We ran DFT-r2SCAN on GaZn3Ba3 [C2/m] and found that its intraband plasma frequency is 2.29 eV, its vF,rms is 3.20 ×10⁵ m/s, its product of resistivity and mean free path is 32.4 ×10⁻¹⁶ Ω m², its smallest intraband plasma frequency is 1.53 eV, its max. plasma freq. is 2.92 eV and its ρλ product along the best axis is 19.4 ×10⁻¹⁶ Ω m².
We ran r2SCAN+SOC on Al5N2P3 [R3m] (remark: doubtful: the gap is so narrow that the bands may be inverted) and found that its hole effective mass mh* harmonically averaged over directions is 0.428 m_0.
We ran DFT-r2SCAN on the (Hf_In–Va_Zn) defect complex in IGZO (InGaZnO4) [P2/m] (an ordered alloy) and found that its binding energy of the complex (energy cost of separating the pair) for Hf_In⁺¹ + Va_Zn⁻² -> (Hf_In-Va_Zn)⁻¹ is 0.92 eV.
When a (100)-oriented surface of trinickel tetrasulfide (Ni3S4) [Fd-3m] (slab: large) is calculated with DFT-r2SCAN, the meta-GGA (r2SCAN) adsorption energy for *H is -0.22 eV.
We ran r2SCAN shifted to the HSE06 gap on Ba2ZrO4 [Pbam] and found that its photon energy at which the direct absorption coefficient reaches 1 μm⁻¹ is 4.93 eV, its calculated optical absorption onset relative to Eg is 0.47 eV, its photon energy at which the direct absorption coefficient reaches 10 μm⁻¹ is 5.66 eV, its α_direct at λ = 589 nm is 0.00 per μm and its η_max of an ideal 0.5 μm thick solar cell (direct transitions only) is 0.0 %.
When p-type transport in SrScO5As [C2/c] is calculated with r2SCAN+SOC, the Seebeck coefficient (1e+18 cm⁻³ doping, 600 K) is 751 uV/K, the Seebeck coefficient (1e+19 cm⁻³ doping, 600 K) is 553 uV/K, the Seebeck coefficient (1e+20 cm⁻³ doping, 600 K) is 354 uV/K and the Seebeck coefficient (1e+21 cm⁻³ doping, 600 K) is 147 uV/K.
When EuRa2TeO6 [Fm-3m] is calculated with DFT-HSE06, the calculated Eg (direct) is 0.90 eV.
We ran r2SCAN+rVV10 on In4Br7 [R-3m] and found that its conduction-band effective mass is 0.57 m_0.
When Ga3PdSc2 [Fmmm] is calculated with DFT-r2SCAN, the N_3d(EF) of Sc in states/(eV·Sc atom) is 0.99, the N_4d(EF) of Pd in states/(eV·Pd atom) is 0.27, the N_4s(EF) of Ga in states/(eV·Ga atom) is 0.017 and the N_4p(EF) of Ga in states/(eV·Ga atom) is 0.30.
When Cu4Y2Ge3Si [P-4m2] is calculated with DFT-r2SCAN, the intraband plasma frequency is 4.68 eV, the vF,rms is 6.46 ×10⁵ m/s, the product of resistivity and mean free path is 15.4 ×10⁻¹⁶ Ω m², the smallest intraband plasma frequency is 4.31 eV, the max. plasma freq. is 4.86 eV and the ρλ product along the best axis is 14.4 ×10⁻¹⁶ Ω m².
We ran DFT-r2SCAN on a configurationally random alloy of CuBS<sub>0.5</sub>Se<sub>1.5</sub> [I-42d] and found that its mean nearest-neighbour Cu–S distance is 2.28 angstrom, its mean nearest-neighbour Cu–Se distance is 2.38 angstrom, its mean nearest-neighbour B–S distance is 1.96 angstrom and its mean nearest-neighbour B–Se distance is 2.08 angstrom.
We ran DFT-r2SCAN on Au4GaAl [P21/c] and found that its Im ε_inter at ħω = 0.5 eV is 72, its Im ε_inter at ħω = 0.75 eV is 39, its Im ε_inter at ħω = 1 eV is 27, its Im ε_inter at ħω = 1.25 eV is 31, its Im ε_inter at ħω = 1.5 eV is 30 and its Im ε_inter at ħω = 2 eV is 19.